- TiTaMo (space group C2/m): r2SCAN+DMFT at 600 K with a fixed double counting magnetic-ion contribution to the states at the poorer edge of the DMFT gap (0 if there is no gap or a wide band sets it) 0.00 %, electronic heat capacity coefficient by DMFT 6.66 mJ/(mol K²)
- Al2SnO4 (space group Ama2): r²SCAN lattice vibrational entropy at 50 K 10.5 J/(mol K), lattice vibrational entropy at 100 K 35.0 J/(mol K), lattice vibrational entropy at 200 K 84.7 J/(mol K), lattice vibrational entropy at 298 K 127.4 J/(mol K), lattice vibrational entropy at 600 K 226.8 J/(mol K), lattice vibrational entropy at 1000 K 310.1 J/(mol K)
- Ag2Pt2O7 (space group Fd-3m): r²SCAN energy above hull (E_hull) 12 meV per atom, E_coh 3.77 eV/atom, N(EF) 0.28 per eV per atom, unenhanced Sommerfeld coefficient γ 7.3 mJ/(mol K²), ρ 9.39 g/cm³, formation enthalpy with spin-orbit coupling -0.429 eV/atom
- RhIrCu (space group P63mc): r²SCAN energy above hull (E_hull) 81 meV per atom, E_coh 5.42 eV/atom, N(EF) 0.83 per eV per atom, unenhanced Sommerfeld coefficient γ 5.85 mJ/(mol K²), ρ 14.88 g/cm³, formation enthalpy with spin-orbit coupling 0.054 eV/atom
- Cu8AuSe6 (space group R-3): r²SCAN energy above hull (E_hull) 86 meV per atom, E_coh 3.41 eV/atom, N(EF) 0.45 per eV per atom, unenhanced Sommerfeld coefficient γ 16.1 mJ/(mol K²), ρ 7.18 g/cm³, formation enthalpy with spin-orbit coupling -0.094 eV/atom
- CaYPd5Ge2 (space group P4/mmm): r²SCAN energy above hull (E_hull) 71 meV per atom, E_coh 4.58 eV/atom, N(EF) 0.51 per eV per atom, unenhanced Sommerfeld coefficient γ 10.80 mJ/(mol K²), ρ 8.37 g/cm³
- La4BiAsS2 (space group P2/m): r2SCAN+rVV10 energy above hull (E_hull) 57 meV per atom, E_coh 5.56 eV/atom, N(EF) 0.41 per eV per atom, unenhanced Sommerfeld coefficient γ 7.76 mJ/(mol K²), ρ 6.48 g/cm³, formation enthalpy with spin-orbit coupling -1.975 eV/atom
- LaMn2Al2C (space group P4/mmm): r²SCAN energy above hull (E_hull) 97 meV per atom, E_coh 4.46 eV/atom, N(EF) 0.38 per eV per atom, unenhanced Sommerfeld coefficient γ 5.46 mJ/(mol K²), ρ 5.31 g/cm³